DFT results

[DFT (r2SCAN)] orthorhombic TaVCo6 [Cmmm] (remark: doubtful; another spin order may be lower): total magnetic moment = 6.11 μB per formula unit
[HSE06+D3] chalcopyrite BeSnP2: total magnetic moment = 0.00 μB per formula unit
[DFT (r2SCAN)] CsZnGaTe3 [C2221]: total magnetic moment = 0.00 μB per formula unit
[HSEsol] K5Pb3CuI12 [Pm]: total magnetic moment = 0.00 μB per formula unit
[v2-sregTM] tetragonal Mn2PtPdNi2 [P4/mmm] (remark: another spin order may be lower): total magnetic moment = 9.65 μB per formula unit
[DFT (r2SCAN)] tetragonal NdMgAl44Si14 [P4/m] (remark: 4f moments left out): total magnetic moment = 0.00 μB per formula unit
[r2SCAN+rVV10] tetragonal Rb8Hg4InVSi2Te16 [P-42m]: total magnetic moment = 0.00 μB per formula unit
[DFT (LDA)] CuMnCl3I [P1] (remark: another spin order may be lower): total magnetic moment = 4.01 μB per formula unit